DFT results

Within DFT-r2SCAN, Dy3Cu4Sn4 (Immm) is found to have a mass density of 9.00 g/cm³, a decomposition energy ΔE_d (compound minus competing phases) of -10 meV/atom and a D(E_F) of 0.19 per eV per atom.
Within rev-vdW-DF2, Bi3Te4 (P-3m1) is found to have a mass density of 7.74 g/cm³, a decomposition energy ΔE_d (compound minus competing phases) of -1 meV/atom and a D(E_F) of 0.01 per eV per atom.
Y3Ge6N11 (P4bm) was studied in DFT-r2SCAN, where its mass density equals 5.29 g/cm³.
Sn3TeSe5 (R3) was studied in rVV10, where its mass density equals 5.795 g/cm³, its ⟨d_NN⟩ equals 2.806 Å, its lattice parameter a equals 6.931 Å, its lattice parameter c equals 18.15 Å, its mean bond length at the Se site for 3-fold coordination equals 2.802 Å and its mean bond length at the Te site for 3-fold coordination equals 2.992 Å.
Within DFT-r2SCAN, BaZn2AgSi (I4mm) is found to have a mass density of 6.190 g/cm³, a ⟨d_NN⟩ of 2.752 Å, a lattice parameter a of 4.391 Å, a lattice parameter c of 11.24 Å and a mean bond length between the Zn site and its 4 nearest neighbours of 2.629 Å.
Within DFT-r2SCAN, cubic niobium monocarbide is found to have a mass density of 7.74 g/cm³, a decomposition energy ΔE_d (compound minus competing phases) of 8 meV/atom, an atomization energy per atom of 7.65 eV atom⁻¹ and a D(E_F) of 0.35 per eV per atom. As measured, it has a density of 7.82 g/cm³ (cubic, theoretical (fully dense)) and a cohesive energy of 8.31 eV per atom (NaCl type).
SrCu2F8 (I422) was studied in DFT-r2SCAN, where its mass density equals 3.80 g/cm³.
Within DFT-r2SCAN, ThTiN2 (Pmmn) is found to have a mass density of 9.49 g/cm³, a decomposition energy ΔE_d (compound minus competing phases) of 69 meV/atom, an atomization energy per atom of 6.82 eV atom⁻¹ and a D(E_F) of 0.27 per eV per atom.